First-principles data

r2SCAN+rVV10 predicts that CsPbAs (space group Imm2) has a cell volume V (Z = 4) of 453.2 Å³.
MS2 gives PbMg$_{5}$S$_{3}$Se$_{3}$ (space group Cm) a cell volume V (24 atoms) of 622.6 Å³.
r2SCAN+D3(BJ) gives NbWMo$_{2}$Se$_{8}$ (space group Pmm2) a cell volume V of 249.5 Å³ and a number of formula units Z of 1.
PET-OMat-S (machine-learned potential) gives NbIrCoAl (space group P4$_{2}$/mmc) a cell volume V (Z = 2) of 116.9 Å³ and a volume per atom of 14.61 Å³.
HSEsol predicts that Y$_{4}$Ag$_{2}$ZnGa (space group R$\bar{3}$m) has a cell volume V (hexagonal axes, Z = 3) of 551.2 Å³.
DFT (LDA) gives Ga2AsBr (space group Pmn21) a cell volume V of 216.1 Å³, a number of formula units Z of 2 and a volume per atom of 27.01 Å³.
DFT (LDA) gives MAX-phase Mo$_{2}$GaC a cell volume V of 102.1 Å³, a number of formula units Z of 2 and a volume per atom of 12.76 Å³.
r2SCAN+rVV10 gives K$_{2}$InSb (space group Pbcm) a cell volume V of 556.8 Å³ and a number of formula units Z of 4.
SCAN gives ordered ScP$_{0.5}$As$_{0.5}$ (space group P6$_{3}$/mmc) a cell volume V of 158.9 Å³ and a number of atoms in the cell of 8.
DFT-r2SCAN predicts that TiNiRh2 (space group Cmcm) has a cell volume V (16 atoms) of 212.2 Å³.
DFT-r2SCAN gives Sr3ZrFe2O9 (space group P4/mmm) a cell volume V of 186.1 Å³ and a number of atoms in the cell of 15.
PBE0+SOC predicts that Ca2SeTe (space group P-6m2) has a cell volume V of 144.7 Å³ and a number of atoms in the cell of 4.
MACE-MPA-0 (machine-learned potential) gives alpha-quartz GeO2 (space group P3121) a cell volume V of 129.3 Å³ and a number of formula units Z of 3.
r2SCAN+rVV10 predicts that calcium peroxide (CaO$_{2}$) (space group C2/c) has a cell volume V (Z = 4) of 150.0 Å³.
DFT-PBE gives MgHgS2 (space group R3m) a cell volume V (hexagonal axes) of 299.6 Å³ and a number of formula units Z of 3.
DFT-r2SCAN gives ZrTc2 (space group Fd-3m) a cell volume V of 408.5 Å³ and a number of atoms in the cell of 24.